| crystal | space group | theory | result |
|---|---|---|---|
| orthorhombic BiH2NSe | Immm | optB86b-vdW | cell volume 361.0 Å³; number of formula units Z 4; volume per atom 18.05 Å³ |
| Hf2TiTe6 | C2/m | r2SCAN+D3(BJ) | unit cell volume (Z = 2) 531.5 Å³ |
| tetragonal Au2BiCu2Sn | I4mm | hybrid DFT (HSE06) | conventional cell volume (12 atoms) 231.5 Å³; volume per atom 19.29 Å³ |
| trigonal BiFTe | P3m1 | r2SCAN+D4 | cell volume V 75.39 Å³; number of atoms in the cell 3 |